First-principles data

Crystal & Space group & Case & Functional & Remark & Barrier to splitting gaseous H2O in r2SCAN [eV] & Barrier to splitting adsorbed H2O in r2SCAN [eV] & Transition-state energy for splitting H2O in r2SCAN [eV] \\
\hline
NbMnB3 & Cmcm & (010) surface & r2SCAN & on (010), O next to Mn, H to B and Mn & 0.26 & 0.77 & 0.264 \\